Q: What does LDA give for GeGaSbSe (P3m1, trigonal) (remark: doubtful: it relaxed to a cell whose proportions differ from the given one's by over 8%)?
A: The unit cell volume is 102.7 Å³ and the number of formula units Z is 1.

Task: estimate the LDA result for B2 NiAl.
Answer: unit cell volume (2 atoms) 22.75 Å³ and volume per atom 11.37 Å³

Task: estimate the PET-MAD-S 1.6 (machine-learned potential) result for Ba2InVO6 (P4/mmm, tetragonal).
Answer: cell volume (10 atoms) 136.0 Å³

Task: estimate the r²SCAN+D4 result for Ga2NP (Pmn21, orthorhombic).
Answer: conventional cell volume (8 atoms) 121.6 Å³

Q: What does HSE06 give for CaLaSe2 (P4/mmm)?
A: The unit cell volume (4 atoms) is 109.0 Å³.

Task: estimate the PBEsol result for In3Al2As2Sb3 (Imm2).
Answer: volume of the unit cell 594.2 Å³, number of formula units Z 2 and volume per atom 29.71 Å³

Task: estimate the PBEsol result for In2B2N3As (R3m, rhombohedral).
Answer: unit cell volume (hexagonal axes, Z = 3) 306.2 Å³

Task: estimate the r²SCAN+rVV10 result for C12H24INaO6 (R-3, rhombohedral).
Answer: unit cell volume (hexagonal axes, Z = 3) 1200 Å³ and volume per atom 9.090 Å³